NaMg$_{4}$AlP$_{4}$ (C2/m, #12) was studied in r²SCAN, where its cell volume V equals 1618 Å³ and its number of atoms in the cell equals 80.

Within OFR2, InGaBi$_{2}$ (Pmm2, #25) is found to have a unit-cell volume of 109.3 Å³, a number of formula units Z of 1 and a volume per atom of 27.33 Å³.

Zn$_{4}$SnGeO$_{8}$ (C2/m, #12) was studied in rigid-ion Morse (force field), where its conventional cell volume equals 301.5 Å³ and its number of atoms in the cell equals 28.

Li$_{2}$SnGeSe$_{4}$ (I$\bar{4}$2m, #121) was studied in PET-OMat-S (machine-learned potential), where its unit cell volume (16 atoms) equals 384.3 Å³ and its volume per atom equals 24.02 Å³.

baddeleyite-type NbNO was studied in AM05, where its volume of the unit cell equals 126.3 Å³ and its number of formula units Z equals 4.

La$_{2}$SnBi$_{4}$ (I4/mmm, #139) was studied in r2SCAN+rVV10, where its unit cell volume equals 459.8 Å³ and its number of formula units Z equals 2.

Within PBEsol, Ga$_{3}$AlN$_{2}$P$_{2}$ (Cm, #8) is found to have a conventional cell volume of 243.0 Å³, a number of formula units Z of 2 and a volume per atom of 15.19 Å³.

Cs$_{2}$RbTlBr$_{6}$ (Fm$\bar{3}$m, #225) was studied in r2SCAN+rVV10, where its cell volume V equals 1630 Å³ and its number of atoms in the cell equals 40.

Within PBEsol, Sc2S2O6ClF (Pm) is found to have a unit cell volume (Z = 1) of 191.8 Å³.

Rh$_{3}$NiAl$_{2}$ (P4/mmm, #123) was studied in HSE06, where its unit cell volume equals 77.61 Å³ and its number of formula units Z equals 1.

Within PET-OMat-S (machine-learned potential), NiPdSi (Amm2, #38) is found to have a volume of the conventional unit cell of 233.8 Å³, a number of formula units Z of 6 and a volume per atom of 12.99 Å³.

Ca8Cu3Ag (P422) was studied in r²SCAN, where its unit cell volume equals 350.9 Å³, its number of formula units Z equals 1 and its volume per atom equals 29.24 Å³.